Rb2P3 (Fmmm)
functional: r2SCAN + spin-orbit coupling
remark: The undoped crystal's own electrons and holes change the coefficient by 10 μV/K or more up to 10¹⁸ per cm³ at 900 K, and the second set's often at heavier doping and lower temperature too. Those values hang on the gap, and on giving electrons and holes the same relaxation time. r2SCAN usually makes a gap too narrow. HSE06 gives these bands a gap of 1.35 eV
ratio of a-axis electrical conductivity to relaxation time at 600 K without doping: 0.00021 ×10¹⁸ per Ω m s
ratio of a-axis electrical conductivity to relaxation time at 900 K without doping: 0.010 ×10¹⁸ per Ω m s
conductivity-to-relaxation-time ratio (undoped, b direction, 600 K): 0.00034 ×10¹⁸ per Ω m s
conductivity-to-relaxation-time ratio (undoped, b direction, 900 K): 0.014 ×10¹⁸ per Ω m s
undoped electrical conductivity over relaxation time along the c axis at 600 K: 0.00042 ×10¹⁸ per Ω m s
undoped electrical conductivity over relaxation time along the c axis at 900 K: 0.016 ×10¹⁸ per Ω m s

CuInTe2 (I-42d)
functional: HSE06 + spin-orbit coupling
ratio of a-axis electrical conductivity to relaxation time at 600 K without doping: 0.0011 ×10¹⁸ per Ω m s
ratio of a-axis electrical conductivity to relaxation time at 900 K without doping: 0.028 ×10¹⁸ per Ω m s
undoped electrical conductivity over relaxation time along the c axis at 600 K: 0.00096 ×10¹⁸ per Ω m s
undoped electrical conductivity over relaxation time along the c axis at 900 K: 0.023 ×10¹⁸ per Ω m s

lithium zinc antimonide (F-43m)
functional: r2SCAN + spin-orbit coupling
remark: The undoped crystal's own electrons and holes change the coefficient by 10 μV/K or more up to 10¹⁸ per cm³ at 900 K, and the second set's often at heavier doping and lower temperature too. Those values hang on the gap, and on giving electrons and holes the same relaxation time. r2SCAN usually makes a gap too narrow. HSE06 gives these bands a gap of 1.17 eV
σ/τ (undoped, 600 K): 0.00053 ×10¹⁸ per Ω m s
σ/τ (undoped, 900 K): 0.028 ×10¹⁸ per Ω m s

Pd2Sb (Cmc21)
functional: HSE06 + spin-orbit coupling
ratio of a-axis electrical conductivity to relaxation time at room temperature without doping: 250 ×10¹⁸ per Ω m s
ratio of a-axis electrical conductivity to relaxation time at 600 K without doping: 250 ×10¹⁸ per Ω m s
ratio of a-axis electrical conductivity to relaxation time at 900 K without doping: 260 ×10¹⁸ per Ω m s
conductivity-to-relaxation-time ratio (undoped, b direction, 300 K): 190 ×10¹⁸ per Ω m s
conductivity-to-relaxation-time ratio (undoped, b direction, 600 K): 190 ×10¹⁸ per Ω m s
conductivity-to-relaxation-time ratio (undoped, b direction, 900 K): 190 ×10¹⁸ per Ω m s

MoAl5 (P6322)
functional: r2SCAN + spin-orbit coupling
remark: The undoped crystal's own electrons and holes change the coefficient by 10 μV/K or more up to 10²¹ per cm³ at 300 K, up to 10²¹ at 600 K and up to 10²¹ at 900 K, and the second set's often at heavier doping and lower temperature too. Those values, of which some even have their sign reversed, hang on the overlap, and on giving electrons and holes the same relaxation time. HSE06 gives these bands no gap
ratio of a-axis electrical conductivity to relaxation time at room temperature without doping: 310 ×10¹⁸ per Ω m s
ratio of a-axis electrical conductivity to relaxation time at 600 K without doping: 310 ×10¹⁸ per Ω m s
ratio of a-axis electrical conductivity to relaxation time at 900 K without doping: 310 ×10¹⁸ per Ω m s
undoped electrical conductivity over relaxation time along the c axis at room temperature: 260 ×10¹⁸ per Ω m s
undoped electrical conductivity over relaxation time along the c axis at 600 K: 260 ×10¹⁸ per Ω m s
undoped electrical conductivity over relaxation time along the c axis at 900 K: 260 ×10¹⁸ per Ω m s

BaCa2Bi2 (P-3m1)
functional: HSE06 + spin-orbit coupling
ratio of a-axis electrical conductivity to relaxation time at 600 K without doping: 7.2e-05 ×10¹⁸ per Ω m s
ratio of a-axis electrical conductivity to relaxation time at 900 K without doping: 0.0073 ×10¹⁸ per Ω m s
undoped electrical conductivity over relaxation time along the c axis at 600 K: 6.6e-05 ×10¹⁸ per Ω m s
undoped electrical conductivity over relaxation time along the c axis at 900 K: 0.0051 ×10¹⁸ per Ω m s

Cu2HgSnTe3Se (Cm)
functional: HSE06 + spin-orbit coupling
σ/τ (undoped, 300 K): 0.037 ×10¹⁸ per Ω m s
σ/τ (undoped, 600 K): 0.52 ×10¹⁸ per Ω m s
σ/τ (undoped, 900 K): 1.6 ×10¹⁸ per Ω m s

chalcopyrite cadmium germanium diphosphide (I-42d)
functional: HSE06 + spin-orbit coupling
ratio of a-axis electrical conductivity to relaxation time at 900 K without doping: 0.00010 ×10¹⁸ per Ω m s
undoped electrical conductivity over relaxation time along the c axis at 900 K: 0.00011 ×10¹⁸ per Ω m s

Yb4Mg4Fe3H22 (P-43m)
functional: HSE06 + spin-orbit coupling
σ/τ (undoped, 900 K): 0.016 ×10¹⁸ per Ω m s

SrPt4P6 (C2/c)
functional: HSE06 + spin-orbit coupling
intrinsic conductivity normalised by the scattering time τ along the axis of highest σ at 600 K: 0.0033 ×10¹⁸ per Ω m s
intrinsic conductivity normalised by the scattering time τ along the axis of highest σ at 900 K: 0.088 ×10¹⁸ per Ω m s
σ2/τ (undoped, 600 K): 0.0026 ×10¹⁸ per Ω m s
σ2/τ (undoped, 900 K): 0.069 ×10¹⁸ per Ω m s
intrinsic conductivity per relaxation time σ/τ at 600 K along the least conductive axis: 0.0023 ×10¹⁸ per Ω m s
intrinsic conductivity per relaxation time σ/τ at 900 K along the least conductive axis: 0.061 ×10¹⁸ per Ω m s

Ag9GaS6 (P1)
functional: r2SCAN + spin-orbit coupling
remark: The undoped crystal's own electrons and holes change the coefficient by 10 μV/K or more up to 10¹⁹ per cm³ at 600 K and up to 10²⁰ at 900 K, and the second set's often at heavier doping and lower temperature too. Those values, of which some even have their sign reversed, hang on the gap, and on giving electrons and holes the same relaxation time. r2SCAN usually makes a gap too narrow. HSE06 gives these bands a gap of 0.89 eV
intrinsic conductivity per relaxation time σ/τ at room temperature along the least conductive axis: 0.0014 ×10¹⁸ per Ω m s
intrinsic conductivity per relaxation time σ/τ at 600 K along the least conductive axis: 0.14 ×10¹⁸ per Ω m s
intrinsic conductivity per relaxation time σ/τ at 900 K along the least conductive axis: 0.78 ×10¹⁸ per Ω m s

AuAsTe (Pca21)
functional: HSE06 + spin-orbit coupling
ratio of a-axis electrical conductivity to relaxation time at 600 K without doping: 0.0077 ×10¹⁸ per Ω m s
ratio of a-axis electrical conductivity to relaxation time at 900 K without doping: 0.15 ×10¹⁸ per Ω m s
conductivity-to-relaxation-time ratio (undoped, b direction, 600 K): 0.0079 ×10¹⁸ per Ω m s
conductivity-to-relaxation-time ratio (undoped, b direction, 900 K): 0.15 ×10¹⁸ per Ω m s
undoped electrical conductivity over relaxation time along the c axis at 600 K: 0.0094 ×10¹⁸ per Ω m s
undoped electrical conductivity over relaxation time along the c axis at 900 K: 0.18 ×10¹⁸ per Ω m s

CaGeSe2 (Pm)
functional: r2SCAN + spin-orbit coupling
remark: The undoped crystal's own electrons and holes change the coefficient by 10 μV/K or more up to 10¹⁸ per cm³ at 900 K, and the second set's often at heavier doping and lower temperature too. Those values hang on the gap, and on giving electrons and holes the same relaxation time. r2SCAN usually makes a gap too narrow. HSE06 gives these bands a gap of 1.05 eV
σ/τ (undoped, 600 K): 0.00082 ×10¹⁸ per Ω m s
σ/τ (undoped, 900 K): 0.028 ×10¹⁸ per Ω m s

black elemental phosphorus (Cmce)
functional: r2SCAN + spin-orbit coupling
remark: The undoped crystal's own electrons and holes change the coefficient by 10 μV/K or more up to 10¹⁹ per cm³ at 300 K, up to 10¹⁹ at 600 K and up to 10²⁰ at 900 K, and the second set's often at heavier doping and lower temperature too. Those values, of which some even have their sign reversed, hang on the gap, and on giving electrons and holes the same relaxation time. r2SCAN can close a real gap. HSE06 gives these bands a gap of 0.41 eV
σ/τ (undoped, 300 K): 0.92 ×10¹⁸ per Ω m s
σ/τ (undoped, 600 K): 2.3 ×10¹⁸ per Ω m s
σ/τ (undoped, 900 K): 4.5 ×10¹⁸ per Ω m s

Ag3BiCd2O6 (C2/m)
functional: HSE06 + spin-orbit coupling
intrinsic conductivity normalised by the scattering time τ along the axis of highest σ at 600 K: 0.0088 ×10¹⁸ per Ω m s
intrinsic conductivity normalised by the scattering time τ along the axis of highest σ at 900 K: 0.17 ×10¹⁸ per Ω m s
σ2/τ (undoped, 600 K): 0.0071 ×10¹⁸ per Ω m s
σ2/τ (undoped, 900 K): 0.14 ×10¹⁸ per Ω m s
intrinsic conductivity per relaxation time σ/τ at 600 K along the least conductive axis: 0.0070 ×10¹⁸ per Ω m s
intrinsic conductivity per relaxation time σ/τ at 900 K along the least conductive axis: 0.14 ×10¹⁸ per Ω m s

Ba4Te2SeS (P2/m)
functional: r2SCAN + spin-orbit coupling
σ/τ (undoped, 900 K): 0.00015 ×10¹⁸ per Ω m s

ordered GeSe0.2S0.8 (C2/m)
functional: HSE06 + spin-orbit coupling
intrinsic conductivity per relaxation time σ/τ at room temperature along the least conductive axis: 0.094 ×10¹⁸ per Ω m s
intrinsic conductivity per relaxation time σ/τ at 600 K along the least conductive axis: 1.1 ×10¹⁸ per Ω m s
intrinsic conductivity per relaxation time σ/τ at 900 K along the least conductive axis: 3.2 ×10¹⁸ per Ω m s

hexagonal cadmium(II) telluride
functional: HSE06 + spin-orbit coupling
ratio of a-axis electrical conductivity to relaxation time at 900 K without doping: 0.0011 ×10¹⁸ per Ω m s
undoped electrical conductivity over relaxation time along the c axis at 900 K: 0.0012 ×10¹⁸ per Ω m s

ordered Zr0.5Ti0.5Se2 (P2/m)
functional: r2SCAN + spin-orbit coupling
remark: The undoped crystal's own electrons and holes change the coefficient by 10 μV/K or more up to 10¹⁹ per cm³ at 300 K, up to 10²⁰ at 600 K and up to 10²⁰ at 900 K, and the second set's often at heavier doping and lower temperature too. Those values hang on the overlap, and on giving electrons and holes the same relaxation time. r2SCAN can close a real gap. HSE06 gives these bands a gap of 0.23 eV
σ/τ (undoped, 300 K): 4.6 ×10¹⁸ per Ω m s
σ/τ (undoped, 600 K): 9.6 ×10¹⁸ per Ω m s
σ/τ (undoped, 900 K): 17 ×10¹⁸ per Ω m s

BaAuSb (P63/mmc)
functional: r2SCAN + spin-orbit coupling
remark: The undoped crystal's own electrons and holes change the coefficient by 10 μV/K or more up to 10²⁰ per cm³ at 300 K, up to 10²⁰ at 600 K and up to 10²⁰ at 900 K, and the second set's often at heavier doping and lower temperature too. Those values, of which some even have their sign reversed, hang on the overlap, and on giving electrons and holes the same relaxation time. r2SCAN can close a real gap
ratio of a-axis electrical conductivity to relaxation time at room temperature without doping: 22 ×10¹⁸ per Ω m s
ratio of a-axis electrical conductivity to relaxation time at 600 K without doping: 26 ×10¹⁸ per Ω m s
ratio of a-axis electrical conductivity to relaxation time at 900 K without doping: 31 ×10¹⁸ per Ω m s
undoped electrical conductivity over relaxation time along the c axis at room temperature: 1.6 ×10¹⁸ per Ω m s
undoped electrical conductivity over relaxation time along the c axis at 600 K: 2.1 ×10¹⁸ per Ω m s
undoped electrical conductivity over relaxation time along the c axis at 900 K: 2.9 ×10¹⁸ per Ω m s

BaYAgTe3 (Cmcm)
functional: r2SCAN + spin-orbit coupling
remark: The undoped crystal's own electrons and holes change the coefficient by 10 μV/K or more up to 10¹⁸ per cm³ at 900 K, and the second set's often at heavier doping and lower temperature too. Those values hang on the gap, and on giving electrons and holes the same relaxation time. r2SCAN usually makes a gap too narrow. HSE06 gives these bands a gap of 1.09 eV
σ/τ (undoped, 600 K): 0.0011 ×10¹⁸ per Ω m s
σ/τ (undoped, 900 K): 0.030 ×10¹⁸ per Ω m s

BaCuScS3 (Cmcm)
functional: r2SCAN + spin-orbit coupling
remark: The undoped crystal's own electrons and holes change the coefficient by 10 μV/K or more up to 10¹⁸ per cm³ at 900 K, and the second set's often at heavier doping and lower temperature too. Those values hang on the gap, and on giving electrons and holes the same relaxation time. r2SCAN usually makes a gap too narrow. HSE06 gives these bands a gap of 1.76 eV
ratio of a-axis electrical conductivity to relaxation time at 600 K without doping: 0.00028 ×10¹⁸ per Ω m s
ratio of a-axis electrical conductivity to relaxation time at 900 K without doping: 0.016 ×10¹⁸ per Ω m s
conductivity-to-relaxation-time ratio (undoped, b direction, 600 K): 7.6e-05 ×10¹⁸ per Ω m s
conductivity-to-relaxation-time ratio (undoped, b direction, 900 K): 0.0044 ×10¹⁸ per Ω m s
undoped electrical conductivity over relaxation time along the c axis at 600 K: 0.00011 ×10¹⁸ per Ω m s
undoped electrical conductivity over relaxation time along the c axis at 900 K: 0.0065 ×10¹⁸ per Ω m s

Be2Si2As3P (C2)
functional: r2SCAN + spin-orbit coupling
σ/τ (undoped, 600 K): 5.1e-05 ×10¹⁸ per Ω m s
σ/τ (undoped, 900 K): 0.0053 ×10¹⁸ per Ω m s

CdUO4 (Cmmm)
functional: r2SCAN + spin-orbit coupling
remark: The holes are so heavy that they may hop rather than move in bands, which the calculation assumes
ratio of a-axis electrical conductivity to relaxation time at 900 K without doping: 2.3e-05 ×10¹⁸ per Ω m s
conductivity-to-relaxation-time ratio (undoped, b direction, 900 K): 5.9e-05 ×10¹⁸ per Ω m s
undoped electrical conductivity over relaxation time along the c axis at 900 K: 0.00021 ×10¹⁸ per Ω m s

vacancy-ordered double perovskite Cs2PdI6
functional: r2SCAN + spin-orbit coupling
remark: The undoped crystal's own electrons and holes change the coefficient by 10 μV/K or more up to 10²⁰ per cm³ at 300 K, up to 10²⁰ at 600 K and up to 10²¹ at 900 K, and the second set's often at heavier doping and lower temperature too. Those values, of which some even have their sign reversed, hang on the gap, and on giving electrons and holes the same relaxation time. r2SCAN usually makes a gap too narrow. HSE06 gives these bands a gap of 0.40 eV
σ/τ (undoped, 300 K): 1.4 ×10¹⁸ per Ω m s
σ/τ (undoped, 600 K): 5.6 ×10¹⁸ per Ω m s
σ/τ (undoped, 900 K): 11 ×10¹⁸ per Ω m s

BaAu2GeSeS3 (P1)
functional: HSE06 + spin-orbit coupling
intrinsic conductivity normalised by the scattering time τ along the axis of highest σ at 900 K: 0.00066 ×10¹⁸ per Ω m s
σ2/τ (undoped, 900 K): 0.00053 ×10¹⁸ per Ω m s
intrinsic conductivity per relaxation time σ/τ at 900 K along the least conductive axis: 0.00047 ×10¹⁸ per Ω m s

thorium tritelluride (P21/m)
functional: r2SCAN + spin-orbit coupling
remark: The undoped crystal's own electrons and holes change the coefficient by 10 μV/K or more up to 10¹⁹ per cm³ at 600 K and up to 10²⁰ at 900 K, and the second set's often at heavier doping and lower temperature too. Those values, of which some even have their sign reversed, hang on the gap, and on giving electrons and holes the same relaxation time. r2SCAN usually makes a gap too narrow
intrinsic conductivity normalised by the scattering time τ along the axis of highest σ at room temperature: 0.00046 ×10¹⁸ per Ω m s
intrinsic conductivity normalised by the scattering time τ along the axis of highest σ at 600 K: 0.23 ×10¹⁸ per Ω m s
intrinsic conductivity normalised by the scattering time τ along the axis of highest σ at 900 K: 2.5 ×10¹⁸ per Ω m s
σ2/τ (undoped, 300 K): 9e-05 ×10¹⁸ per Ω m s
σ2/τ (undoped, 600 K): 0.033 ×10¹⁸ per Ω m s
σ2/τ (undoped, 900 K): 0.30 ×10¹⁸ per Ω m s

Ba2ZnSbN (P21/m)
functional: HSE06 + spin-orbit coupling
intrinsic conductivity normalised by the scattering time τ along the axis of highest σ at 600 K: 0.0026 ×10¹⁸ per Ω m s
intrinsic conductivity normalised by the scattering time τ along the axis of highest σ at 900 K: 0.10 ×10¹⁸ per Ω m s
σ2/τ (undoped, 600 K): 0.00062 ×10¹⁸ per Ω m s
σ2/τ (undoped, 900 K): 0.022 ×10¹⁸ per Ω m s
intrinsic conductivity per relaxation time σ/τ at 600 K along the least conductive axis: 0.00024 ×10¹⁸ per Ω m s
intrinsic conductivity per relaxation time σ/τ at 900 K along the least conductive axis: 0.0083 ×10¹⁸ per Ω m s

ordered Sb2Se0.75S2.25 (P-1)
functional: HSE06
σ/τ (undoped, 900 K): 0.00040 ×10¹⁸ per Ω m s

Ag3Sn2Si3P6 (I-43m)
functional: r2SCAN + spin-orbit coupling
remark: The undoped crystal's own electrons and holes change the coefficient by 10 μV/K or more up to 10¹⁸ per cm³ at 300 K, up to 10¹⁹ at 600 K and up to 10²⁰ at 900 K, and the second set's often at heavier doping and lower temperature too. Those values, of which some even have their sign reversed, hang on the gap, and on giving electrons and holes the same relaxation time. r2SCAN usually makes a gap too narrow. HSE06 gives these bands a gap of 0.49 eV
σ/τ (undoped, 300 K): 0.012 ×10¹⁸ per Ω m s
σ/τ (undoped, 600 K): 0.73 ×10¹⁸ per Ω m s
σ/τ (undoped, 900 K): 3.2 ×10¹⁸ per Ω m s

Sr3AlAs3 (Cmce)
functional: HSE06 + spin-orbit coupling
σ/τ (undoped, 900 K): 0.00043 ×10¹⁸ per Ω m s

Ag2MgSnTe4 (I-42m)
functional: HSE06 + spin-orbit coupling
σ/τ (undoped, 600 K): 0.0048 ×10¹⁸ per Ω m s
σ/τ (undoped, 900 K): 0.076 ×10¹⁸ per Ω m s